We ran PBEsol on cubic MgCdNi4O8 (F-43m) (remark: another spin order may be lower) and found that its total magnetic moment is 3.82 μB per formula unit.

When Mn3Ni3Ge2 (Amm2) is calculated with PBE (remark: another spin order may be lower), the magnetic moment is 6.62 μB/formula unit.